First-principles data

1. Mg2Nb2O7 (C2/m): PBEsol, harmonic, at constant volume harmonic heat capacity at 298 K by PBEsol 208 J/(mol K)
2. ordered HgTe0.25Se0.5S0.25 (I-42m): PBEsol, harmonic, at constant volume harmonic heat capacity at 298 K by PBEsol 48.4 J/(mol K)
3. Tc2PdPt8 (C2/m), element: Pt: PBEsol, harmonic, at constant volume harmonic heat capacity at 298 K by PBEsol 263 J/(mol K)
4. Sr2NiRh (R3m): PBEsol, harmonic, at constant volume harmonic heat capacity at 298 K by PBEsol 96.4 J/(mol K)
5. IrGe (Pnma), element: Ge: PBEsol, harmonic, at constant volume harmonic heat capacity at 298 K by PBEsol 47.2 J/(mol K)
6. KSmO2 (P6_3/mmc): PBEsol, harmonic, at constant volume harmonic heat capacity at 298 K by PBEsol 87.6 J/(mol K)
7. TaSn2 (Fddd): PBEsol, harmonic, at constant volume harmonic heat capacity at 298 K by PBEsol 72.6 J/(mol K)
8. Ba3PtSb2 (Pnma), element: Sb: PBEsol, harmonic, at constant volume harmonic heat capacity at 298 K by PBEsol 147.6 J/(mol K)
9. Ca5ZnO6 (C2/m), element: Zn: PBEsol, harmonic, at constant volume harmonic heat capacity at 298 K by PBEsol 253 J/(mol K)